Calculated properties

At the r2SCAN level, cubic LiPtBe4 [F-43m] shows a reflectance (450 nm) of 40 %, a reflectance (550 nm) of 36 %, a reflectance (633 nm) of 34 % and a reflectance (650 nm) of 35 %.
According to r2SCAN, monoclinic YAu8Al2 [C2/m] has a reflectance (450 nm) of 61 %, a reflectance (550 nm) of 64 %, a reflectance (633 nm) of 66 % and a reflectance (650 nm) of 66 %.
According to r2SCAN, hexagonal Zr4SbAs2P [P-6m2] has a reflectance (450 nm) of 42 %, a reflectance (550 nm) of 48 %, a reflectance (633 nm) of 55 % and a reflectance (650 nm) of 56 %.
At the r2SCAN level, Th2CoNi [P21/m] shows a reflectance (450 nm) of 58 %, a reflectance (550 nm) of 61 %, a reflectance (633 nm) of 61 % and a reflectance (650 nm) of 62 %.
At the r2SCAN level, tetragonal SrPd4Ga8 [I4/mmm] shows a reflectance (450 nm) of 62 %, a reflectance (550 nm) of 63 %, a reflectance (633 nm) of 62 % and a reflectance (650 nm) of 61 %.
At the r2SCAN level, CsCu4S3 [P4/mmm] shows a reflectance (450 nm) of 19 %, a reflectance (550 nm) of 24 %, a reflectance (633 nm) of 17 % and a reflectance (650 nm) of 15 %.
According to r2SCAN, monoclinic PdPtAl2 [P21] has a reflectance (450 nm) of 47 %, a reflectance (550 nm) of 45 %, a reflectance (633 nm) of 54 % and a reflectance (650 nm) of 56 %.
According to r2SCAN, orthorhombic YAg2Al5 [Immm] has a reflectance (450 nm) of 66 %, a reflectance (550 nm) of 64 %, a reflectance (633 nm) of 63 % and a reflectance (650 nm) of 63 %.
At the r2SCAN level, tetragonal Ba2RhAuGe [P4/nmm] shows a reflectance (450 nm) of 39 %, a reflectance (550 nm) of 41 %, a reflectance (633 nm) of 48 % and a reflectance (650 nm) of 50 %.
According to r2SCAN, cubic W2Ru6B [Fm-3m] has a reflectance (450 nm) of 63 %, a reflectance (550 nm) of 69 %, a reflectance (633 nm) of 68 % and a reflectance (650 nm) of 69 %.
At the r2SCAN level, hexagonal Ta2Fe3Sn [P63/mmc] shows a reflectance (450 nm) of 51 %, a reflectance (550 nm) of 55 %, a reflectance (633 nm) of 53 % and a reflectance (650 nm) of 54 %.
At the r2SCAN level, tetragonal Ti3PdZn2 [P4mm] shows a reflectance (450 nm) of 48 %, a reflectance (550 nm) of 59 %, a reflectance (633 nm) of 58 % and a reflectance (650 nm) of 57 %.
According to r2SCAN+rVV10, tetragonal La2YFeBi [P4/mmm] has a reflectance (450 nm) of 48 %, a reflectance (550 nm) of 45 %, a reflectance (633 nm) of 50 % and a reflectance (650 nm) of 50 %.
At the r2SCAN level, ScHf3Ga12 [P4mm] shows a reflectance (450 nm) of 64 %, a reflectance (550 nm) of 63 %, a reflectance (633 nm) of 62 % and a reflectance (650 nm) of 62 %.
At the r2SCAN+U level, BaSrNiO4 [I4mm] shows a reflectance (450 nm) of 19 %, a reflectance (550 nm) of 20 %, a reflectance (633 nm) of 21 % and a reflectance (650 nm) of 22 %.
According to r2SCAN, tetragonal Th2Pd [I4/mcm] has a reflectance (450 nm) of 69 %, a reflectance (550 nm) of 73 %, a reflectance (633 nm) of 72 % and a reflectance (650 nm) of 71 %.
According to r2SCAN, La6MgCo2 [C2/m] has a reflectance (450 nm) of 58 %, a reflectance (550 nm) of 61 %, a reflectance (633 nm) of 60 % and a reflectance (650 nm) of 59 %.
According to r2SCAN, tetragonal Dy2Cu2In [P4/mbm] has a reflectance (450 nm) of 47 %, a reflectance (550 nm) of 44 %, a reflectance (633 nm) of 53 % and a reflectance (650 nm) of 54 %.
According to r2SCAN, orthorhombic Ni4SiB [Pnma] has a reflectance (450 nm) of 46 %, a reflectance (550 nm) of 50 %, a reflectance (633 nm) of 51 % and a reflectance (650 nm) of 51 %.
According to r2SCAN, tetragonal Sc2Rh5InB2 [P4/mbm] has a reflectance (450 nm) of 44 %, a reflectance (550 nm) of 51 %, a reflectance (633 nm) of 51 % and a reflectance (650 nm) of 51 %.
According to r2SCAN, La2AgZn4Ge3 [P-4m2] has a reflectance (450 nm) of 54 %, a reflectance (550 nm) of 55 %, a reflectance (633 nm) of 55 % and a reflectance (650 nm) of 55 %.
At the r2SCAN level, orthorhombic Ni3Zn5 [Cmmm] shows a reflectance (450 nm) of 44 %, a reflectance (550 nm) of 43 %, a reflectance (633 nm) of 55 % and a reflectance (650 nm) of 57 %.
According to r2SCAN, monoclinic MgPd2Zn3 [C2/m] has a reflectance (450 nm) of 55 %, a reflectance (550 nm) of 67 %, a reflectance (633 nm) of 73 % and a reflectance (650 nm) of 74 %.
According to r2SCAN, monoclinic Zr3BS2 [C2/m] has a reflectance (450 nm) of 39 %, a reflectance (550 nm) of 40 %, a reflectance (633 nm) of 42 % and a reflectance (650 nm) of 43 %.